{"formula": "rhombohedral Br1 H1 Te1 Zr1", "sg": "R3m, #160", "xc": "HSE06+D3", "calculated direct band gap [eV]": 2.497}
{"formula": "LiBiS2", "sg": "R-3m", "case": "+1.5% biaxial strain in the (0001) plane, other dimensions held", "xc": "GW (G₀W₀@PBE)", "calculated direct band gap [eV]": 1.943}
{"formula": "monoclinic Ba2 O5 Sb2", "sg": "P21/c, #14", "xc": "r2SCAN+D3(BJ)", "calculated direct band gap [eV]": 2.156}
{"formula": "triclinic Ag4 Ge1 S6 Si1", "sg": "P1, #1", "xc": "HSE06 hybrid DFT", "calculated direct band gap [eV]": 2.021}
{"formula": "monoclinic Ge2 Sn1", "sg": "C2/m, #12", "case": "(001) face, 8.2 Å thick hydrogen-passivated film", "xc": "r2SCAN+rVV10", "calculated direct band gap [eV]": 0.701}
{"formula": "trigonal Cd1 Pb1 Sn1 Te3", "sg": "P3m1, #156", "xc": "HSE06 hybrid DFT", "remark": "doubtful", "calculated direct band gap [eV]": 0.913}
{"formula": "trigonal Cd1 Mg1 S2", "sg": "P3m1, #156", "case": "uniaxially strained by -3% along [1-100], zero transverse strain", "xc": "RS-DDH", "calculated direct band gap [eV]": 3.374}
{"formula": "rhombohedral In1 S2 Y1", "sg": "R-3m, #166", "case": "constrained to the ScInS2 lattice", "xc": "HSE06 hybrid DFT", "calculated direct band gap [eV]": 1.915}
{"formula": "monoclinic F1 I2 K1 Sn1", "sg": "P21/m, #11", "case": "isolated sheet, layer count 2", "xc": "r2SCAN+D3(BJ)", "calculated direct band gap [eV]": 3.066}
{"formula": "monoclinic Cd1 O6 Pb2 Zn3", "sg": "C2, #5", "xc": "r2SCAN+D3(BJ)", "calculated direct band gap [eV]": 1.982}
{"formula": "orthorhombic Al1 F5 K1 Rb1", "sg": "Pmmm, #47", "xc": "r2SCAN+D3(BJ)-ATM", "calculated direct band gap [eV]": 7.381}
{"formula": "Sr2CdO3", "sg": "Immm", "xc": "GW (G₀W₀@PBE)", "calculated direct band gap [eV]": 3.230}